Calculated properties

Calculations on BeTe (F-43m) with full matrix elements in PBEsol, on HSE06's bands yield an electron mobility from full matrix elements of 600 cm²/(V s) and a hole mobility from full matrix elements of 780 cm²/(V s). Calculations on AgZn2GaSe4 (I-42m) with full matrix elements in PBEsol, on HSE06's bands yield an electron mobility from full matrix elements of 1000 cm²/(V s) and a hole mobility from full matrix elements of 65 cm²/(V s). Calculations on LiPN2 (I-42d) with full matrix elements in PBEsol, on HSE06's bands yield an electron mobility from full matrix elements of 310 cm²/(V s) and a hole mobility from full matrix elements of 52 cm²/(V s).